DFT results

At the HSE12s level, HfP₂Ti₂Zr (I4mm) shows a unit cell volume of 193.3 Å³ and a number of formula units Z of 2.